{"compound": "YGaSi₂ (yttrium gallium silicide)", "space_group": "P4/mmm, no. 123", "method": "DFT-HSE06", "frequency of the lowest Γ-point optical mode (negative values denote imaginary frequencies) [cm-1]": -118.0}
{"compound": "Fe₀.₅₆Ni₀.₂Nb₀.₁₆Co₀.₀₈ metallic glass", "method": "DFT-r2SCAN", "remark": "a learned potential made the glass; some cells are partly ordered", "isochoric specific heat capacity from harmonic phonons at 100 K [kJ/(kg K)]": 0.229, "isochoric specific heat capacity from harmonic phonons at 150 K [kJ/(kg K)]": 0.302, "isochoric specific heat capacity from harmonic phonons at 200 K [kJ/(kg K)]": 0.339, "isochoric specific heat capacity from harmonic phonons at 250 K [kJ/(kg K)]": 0.358, "isochoric specific heat capacity from harmonic phonons at 300 K [kJ/(kg K)]": 0.370, "isochoric specific heat capacity from harmonic phonons at 400 K [kJ/(kg K)]": 0.382}
{"compound": "intermetallic TiRh₂Zn", "space_group": "P4/mmm, no. 123", "method": "HSEsol", "frequency of the lowest Γ-point optical mode (negative values denote imaginary frequencies) [cm-1]": 146.3}
{"compound": "BaIn2Ga4", "space_group": "Immm", "method": "DFT-r2SCAN", "incompressibility [GPa]": 48}
{"compound": "intermetallic MgHg₄Cd₃", "space_group": "I4/mmm, no. 139", "method": "DFT-r2SCAN", "current spin polarization P (majority minus minority) [%]": 0.00, "minimum plasma energy ħω_p over all directions [eV]": 7.79, "largest plasma energy ħω_p along any direction [eV]": 8.56, "electron mean free path–resistivity product λρ_0 [10⁻¹⁶ Ω m²]": 10.4, "(ρλ)_min (best transport axis) [10⁻¹⁶ Ω m²]": 9.2, "ρλ along the worst axis [10⁻¹⁶ Ω m²]": 11.2}
{"compound": "Sr₂PdHfO₆ (strontium palladium hafnium oxide)", "space_group": "P2₁/c, no. 14", "system": "temp. 300 K", "method": "DFT-r2SCAN", "phonon thermal conductivity (κ_ph) [W m⁻¹ K⁻¹]": 3.8, "lattice thermal conductivity κ_l in the absence of isotopic disorder [W m⁻¹ K⁻¹]": 3.8, "lattice thermal conductivity at a grain size of 100 nm [W m⁻¹ K⁻¹]": 2.9, "lattice heat diffusivity [mm²/s]": 1.5, "constant-volume volumetric heat capacity ρc_v [MJ/(m³ K)]": 2.60, "anharmonic phonon line width in % of frequency (heat-capacity-weighted average)": 2.4}
{"compound": "intermetallic NbFe₄Sn", "space_group": "F4̄3m, no. 216", "method": "DFT-r2SCAN", "magnetisation μ_0M [T]": 1.23, "spin polarization ratio at the Fermi level [%]": -14}
{"compound": "Al₃Ag₂IrZrHf₂", "space_group": "Amm2, no. 38", "method": "DFT-r2SCAN", "volume [Å3/atom]": 18.0}
{"compound": "BaLuCo₄O₇ (barium lutetium cobalt oxide)", "space_group": "Pna2₁, no. 33", "method": "DFT-HSE06", "computed direct band gap [eV]": 1.97}
{"compound": "intermetallic Y₈CoAg₂", "space_group": "Cm, no. 8", "method": "DFT-r2SCAN", "magnetic moment on the cobalt atom [Bohr magnetons]": 0.11}
{"compound": "CsPrTiS₄ (cesium praseodymium titanium sulfide)", "space_group": "P2₁/m, no. 11", "method": "DFT-HSE06", "remark": "4f levels left out", "computed band-gap energy [eV]": 3.10}
{"compound": "La₃ZnAlS₇ (lanthanum zinc aluminum sulfide)", "space_group": "P6₃, no. 173", "system": "Tb at the La position (Tb_La), at the chemical potential limit most favorable to the defect", "method": "r2SCAN with HSE06 band edges", "remark": "further charges may be stable", "E_form (E_F at midgap) [eV]": 0.43}